Computed values

| Compound | Symmetry | System | Theory | Result | expt. |
|---|---|---|---|---|---|
| Mg2 S1 Se2 Zn1 | Cmc21 | T/K = 600 | DFT-r2SCAN | median free path (heat carriers) 63 nm; median speed (heat carriers) 2.2 km/s; median lifetime (heat carriers) 26 ps | - |
| alpha-zinc phosphide | - | - | revPBE+D3 | formation energy -0.11 eV/atom | formation enthalpy -159 kJ/mol (tetragonal, 298 K) |